{"compound": "Mg4Mn3Ga3", "space_group": "R3", "method": "r2SCAN", "calculated VBM–CBM gap [eV]": 0.00}
{"compound": "GdFeO3-type BaZrS3", "system": "praseodymium atom occupying a barium lattice site (PrBa), under the most favorable growth conditions for the defect", "method": "r²SCAN+rVV10 with HSE06 band edges", "defect formation energy of the +1 charge state for EF at the valence band edge [eV]": -1.71, "defect formation energy of the 0 charge state for EF at the valence band edge [eV]": 0.10}
{"compound": "YTeF", "space_group": "#129", "method": "r2SCAN", "formation energy relative to the convex hull [meV/atom]": 98, "E_coh per atom [eV per atom]": 5.26, "volumetric mass density [g/cm³]": 5.64, "formation enthalpy with spin-orbit coupling [eV per atom]": -2.834}
{"compound": "CuAu(101) deposited on Sc2O3(110)", "method": "r²SCAN+rVV10", "interfacial separation [Å]": 2.07}
{"compound": "SrCaFe2As2F2", "space_group": "P4mm", "system": "at 300 K", "method": "r2SCAN", "phonon frequency at 50% of cumulative κ_lat (grain size 100 nm) [cm-1]": 81, "phonon frequency at 90% of cumulative κ_lat (grain size 100 nm) [cm-1]": 229}
{"compound": "Pd4Sb", "space_group": "#65", "system": "121Sb Mössbauer spectrum", "method": "r2SCAN", "Sb IS vs. InSb [mm/s]": 1.64, "Sb quadrupole interaction eQV_zz [mm/s]": 1.97, "electric field gradient Vzz at Sb [×10²¹ V/m²]": -4.48, "(Vxx − Vyy)/Vzz at the Sb site": 0.52}
{"compound": "Hf6Zr2N", "space_group": "Fm-3m", "system": "Pb substituting for Hf, 1 in 24", "method": "r²SCAN+SOC", "N(E) within ~0.4 eV of EF [states/eV per atom]": 0.994}
{"compound": "Mg2AlSbO6", "space_group": "#146", "system": "121Sb Mössbauer spectrum", "method": "r2SCAN", "Sb IS vs. InSb [mm/s]": 8.25, "Sb quadrupole interaction eQV_zz [mm/s]": -0.25, "electric field gradient Vzz at Sb [×10²¹ V/m²]": 0.57, "(Vxx − Vyy)/Vzz at the Sb site": 0.00}
{"compound": "CsDyS2", "space_group": "#166", "system": "at T = 300 K", "method": "r²SCAN+rVV10", "κL,a [W m⁻¹ K⁻¹]": 4.6, "κL,b [W m⁻¹ K⁻¹]": 4.6, "κL along c [W m⁻¹ K⁻¹]": 3.0}
{"compound": "Fr2YbAgCl6", "space_group": "#225", "method": "r²SCAN+rVV10", "magnitude of CQ(Cl) [MHz]": 14.4, "highest ν_NQR(Cl) [MHz]": 7.21}
{"compound": "Sr2IO5", "space_group": "#5", "method": "r2SCAN", "m*h,b [mₑ]": 6.3, "hole effective mass at 3° from the c axis [mₑ]": 15}
{"compound": "ScTiNiIr", "space_group": "#216", "method": "r2SCAN", "average atomic basin volume of scandium from Bader analysis [Å³]": 9.5, "average atomic basin volume of titanium from Bader analysis [Å³]": 10.0, "average atomic basin volume of nickel from Bader analysis [Å³]": 15.9, "average atomic basin volume of iridium from Bader analysis [Å³]": 25.4}
{"compound": "BaGeSi3O9", "space_group": "P-6c2", "system": "Ba vacancy", "method": "HSE06", "remark": "further charges may be stable", "trap level Et − Ev (2−/−) [eV]": 0.96, "trap depth Ec − Et (2−/−) [eV]": 5.04}
{"compound": "Cd3(TeO3)2Br2", "space_group": "#12", "method": "r²SCAN+rVV10", "Br 4p electron count per atom (filled states)": 5.7, "occupied Br 4p band center relative to the valence band maximum [eV]": -1.43, "O 2p electron count per atom (filled states)": 5.1, "occupied O 2p band center relative to the valence band maximum [eV]": -2.63}
{"compound": "Zr2AlGe", "space_group": "P21/m", "method": "r2SCAN", "Zr 4d contribution to N(EF) in states per eV per Zr atom": 0.76, "Al 3p contribution to N(EF) in states per eV per Al atom": 0.11, "Ge 4s contribution to N(EF) in states per eV per Ge atom": 0.004, "Ge 4p contribution to N(EF) in states per eV per Ge atom": 0.058}
{"compound": "tetragonal WB(001) on top of rhombohedral Bi2Te3(0001)", "method": "r²SCAN+rVV10", "shortest interatomic distance across the interface [Å]": 2.60}
{"compound": "Sr4Sb2O", "space_group": "I4mm", "system": "-1% uniaxial strain along [001]", "method": "HSE06", "calculated minimum direct band gap [eV]": 1.665}
{"compound": "YCuTe2", "space_group": "#10", "method": "r²SCAN+rVV10", "elastic constant C11 [GPa]": 92.0, "elastic constant C12 [GPa]": 32.3, "elastic constant C13 [GPa]": 28.4, "elastic constant C22 [GPa]": 95.4, "elastic constant C23 [GPa]": 29.2, "elastic constant C33 [GPa]": 86.6}
{"compound": "sulphotsumoite (Bi3Te2S)", "method": "r²SCAN + SOC", "remark": "The undoped crystal's own electrons and holes change the coefficient by 10 μV/K or more up to 10¹⁹ per cm³ at 300 K, up to 10²⁰ at 600 K and up to 10²⁰ at 900 K, and the second set's often at heavier doping and lower temperature too. Those values hang on the gap, and on giving electrons and holes the same relaxation time. r2SCAN usually makes a gap too narrow. HSE06 gives these bands a gap of 0.04 eV", "thermoelectric power of the undoped crystal parallel to the a axis at room temperature [μV/K]": 89, "thermoelectric power of the undoped crystal parallel to the a axis at 600 K [μV/K]": 34}
{"compound": "Ba3Ti2TaO9", "space_group": "#164", "method": "r²SCAN+U", "magnetic moment per atom [Bohr magnetons per atom]": 0.07}
{"compound": "CsAuS", "space_group": "#63", "method": "r²SCAN+rVV10", "square root of the a-axis mean-square displacement of S at 298 K [Å]": 0.198, "u_rms(S) along b at 298 K [Å]": 0.159, "rms displacement of S along c at 298 K [Å]": 0.171}
{"compound": "MgTi2B6", "space_group": "C2/m", "method": "PBEsol", "magnetic moment per atom [Bohr magnetons per atom]": 0.00}
{"compound": "Ti4NbCo3", "space_group": "Pmmm", "method": "r2SCAN", "bare Drude plasma energy [eV]": 4.29, "lowest bare plasma energy over all polarisations [eV]": 3.65, "ħω of the lowest plasmon [eV]": 15.21, "solar-weighted absorptance of an optically thick sample [%]": 40, "visible light transmission (VLT) through a 10 nm film [%]": 16, "energy width ΔE of the hyperbolic window [eV]": 0.00}
{"compound": "Ca4ZnSn2", "space_group": "#166", "method": "PET-OMat-S (machine-learned potential)", "c44 [GPa]": 22.78, "ν_VRH": 0.207, "vL (polycrystal) [km/s]": 4.199, "vt (polycrystal) [km/s]": 2.552, "Debye temperature ΘD from the average sound velocity [K]": 267.2}
{"compound": "CaMgTi2O6", "space_group": "#15", "method": "HSE06", "calculated min. direct gap [eV]": 5.47, "calculated E_gap with SO coupling [eV]": 5.41}
{"compound": "Cd2As3I", "space_group": "#15", "method": "HSE06 + SOC", "900 K intrinsic carrier concentration [per cm³]": 1.1e+16}
{"compound": "LaTa2Fe3", "space_group": "#123", "method": "HSE06", "remark": "doubtful: it includes the strain energy of another functional's geometry", "E_form [eV per atom]": 0.53}
{"compound": "ordered TiGe1.5Si0.5(130) surface", "space_group": "#20", "system": "outermost layer Ti2Ge3Si, subsurface Ti2Ge3Si", "method": "r2SCAN", "outward shift δz of outer Ti atoms with respect to mid-slab [Å]": -0.13, "outward shift δz of outer Si atoms with respect to mid-slab [Å]": -0.14}
{"compound": "Sr3GeSe4", "space_group": "Pmm2", "method": "r2SCAN", "n (E ∥ a)": 2.780, "refractive index for polarisation parallel to the b-axis": 2.501, "nc": 2.455}
{"compound": "(NH4)2CdNi(SCN)6", "space_group": "#14", "method": "r²SCAN+rVV10", "local magnetic moment on Ni [μB]": 1.69}
{"compound": "GdNpO4", "space_group": "#123", "method": "r2SCAN", "effective density of states in the valence band at room temperature [per cm³]": 2.3e+20, "ΔE to next VB (same spin) [eV]": 0.00, "energy distance to the opposite-spin VBM [eV]": 1.16}
{"compound": "CaNiCu", "space_group": "#74", "method": "r2SCAN", "maximum phonon energy [meV]": 31}